## cubic NiSi2 (110) on a cubic LaAlO3 (110) substrate
r²SCAN+rVV10 results
closest atomic contact across the interface: 1.69 Å
interface dipole potential step ΔV: 0.87 eV

## CoNi3Ge2Si2 in No. 6
MACE-MPA-0 (machine-learned potential) results
Voigt–Reuss–Hill shear modulus: 71.59 GPa
Young's modulus (Voigt–Reuss–Hill average): 186.2 GPa
Poisson's ratio from the Hill-averaged bulk and shear moduli: 0.300
polycrystalline longitudinal elastic wave velocity vl: 5.933 km s⁻¹
polycrystalline transverse sound velocity: 3.171 km s⁻¹
elastic-constant Debye temperature TD: 451.7 K

## Ca3ScGa4 in P4/mmm
DFT (r2SCAN) results
real part of the dielectric function at 633 nm: -4.7
imaginary part of the relative permittivity at 633 nm: 17

## ZrMoSi in No. 62, (0 0 1) facet, film thickness 8.2 Å
MS-B86bl results
calculated band gap: 0.00 eV

## C16H13Cl2FN2OS in No. 2
r²SCAN+rVV10 results
magnitude of the S quadrupole coupling constant: 27.2 MHz
highest NQR transition frequency for S: 14.2 MHz
principal EFG component Vzz at the F site: 27.7 ×10²¹ V/m²
EFG asymmetry parameter η at the F site: 0.18

## LiTiRhPb in No. 216, external pressure of 2.5 GPa
DFT (r2SCAN) results
average volume per atom: 15.8 A^3/atom

## Zr2Pt2AlSb in No. 122
HSE06 + SOC results
intrinsic carrier density at 900 K: 8.2e+16 cm^-3

## Sc2Se2Te in Immm
DFT-PBEsol results
polycrystalline transverse sound velocity: 2.493 km s⁻¹
elastic-constant Debye temperature TD: 278.3 K